First-principles data

formula; space group; functional; L* (CIELAB colour); a* coordinate in CIELAB color space; b* value; CIELAB chroma C*
Sn6Nb6Ca; P6/mmm; DFT (r2SCAN); 74; 4; 2; 4
Zr2RhAs; Amm2; DFT (r2SCAN); 79; -1; 0.00; 1
Mn3CaGe2; P63/mmc; DFT (r2SCAN); 71; -6; 4; 7
InAuCuRh; Pmmm; DFT (r2SCAN); 75; 1; 1; 1
ZnSrGe2; Cmcm; DFT (r2SCAN); 75; 1; 6; 7
ZrY4Sb5; I4/mmm; r²SCAN+rVV10; 69; 0.00; -2; 2
GaNbS2; P-6m2; DFT (r2SCAN); 68; -6; -4; 7
Al8NbHf3; R3m; DFT (r2SCAN); 80; 1; 1; 1
Cu2Mg3Y4; C2/m; DFT (r2SCAN); 78; 1; 7; 7
Bi3Ir; Im-3; r²SCAN+rVV10; 81; 1; 0.00; 1
ZrPd6In5; Immm; DFT (r2SCAN); 79; -2; 7; 8
Tl3CdK2; Cm; DFT (r2SCAN); 77; 1; -6; 6